Calculated properties

- Ca9Bi3N2 in P-3m1, trigonal: r²SCAN+rVV10 optical reflectivity R at 450 nm 37 %, optical reflectivity R at 550 nm 23 %, optical reflectivity R at 633 nm 22 %, optical reflectivity R at 650 nm 28 %
- MgGaAlGe in Pm: DFT-r2SCAN optical reflectivity R at 450 nm 78 %, optical reflectivity R at 550 nm 76 %, optical reflectivity R at 633 nm 74 %, optical reflectivity R at 650 nm 73 %
- SrCu2 in I4_1/amd, tetragonal: DFT-r2SCAN optical reflectivity R at 450 nm 53 %, optical reflectivity R at 550 nm 58 %, optical reflectivity R at 633 nm 56 %, optical reflectivity R at 650 nm 55 %
- VCrAl in P3m1: DFT-r2SCAN optical reflectivity R at 450 nm 53 %, optical reflectivity R at 550 nm 56 %, optical reflectivity R at 633 nm 50 %, optical reflectivity R at 650 nm 50 %
- BaCu2Si2 in Cmcm: DFT-r2SCAN optical reflectivity R at 450 nm 44 %, optical reflectivity R at 550 nm 47 %, optical reflectivity R at 633 nm 53 %, optical reflectivity R at 650 nm 54 %
- YMgPt2Al2 in P-3m1, trigonal: DFT-r2SCAN optical reflectivity R at 450 nm 40 %, optical reflectivity R at 550 nm 56 %, optical reflectivity R at 633 nm 60 %, optical reflectivity R at 650 nm 61 %
- BaAlSn3 in Cmcm, orthorhombic: DFT-r2SCAN optical reflectivity R at 450 nm 60 %, optical reflectivity R at 550 nm 59 %, optical reflectivity R at 633 nm 60 %, optical reflectivity R at 650 nm 60 %
- Pd8GeAs2 in C2/m, monoclinic: DFT-r2SCAN optical reflectivity R at 450 nm 49 %, optical reflectivity R at 550 nm 54 %, optical reflectivity R at 633 nm 57 %, optical reflectivity R at 650 nm 58 %
- TiCu2Si2 in I4/mmm: DFT-r2SCAN optical reflectivity R at 450 nm 54 %, optical reflectivity R at 550 nm 50 %, optical reflectivity R at 633 nm 56 %, optical reflectivity R at 650 nm 56 %
- La2Ir3AuSb4 in P-4m2, tetragonal: DFT-r2SCAN optical reflectivity R at 450 nm 43 %, optical reflectivity R at 550 nm 42 %, optical reflectivity R at 633 nm 42 %, optical reflectivity R at 650 nm 42 %
- PtCuZn3 in C2/c, monoclinic: DFT-r2SCAN optical reflectivity R at 450 nm 52 %, optical reflectivity R at 550 nm 61 %, optical reflectivity R at 633 nm 70 %, optical reflectivity R at 650 nm 72 %
- TiTa5Nb2 in I4/mmm, tetragonal: DFT-r2SCAN optical reflectivity R at 450 nm 45 %, optical reflectivity R at 550 nm 39 %, optical reflectivity R at 633 nm 54 %, optical reflectivity R at 650 nm 60 %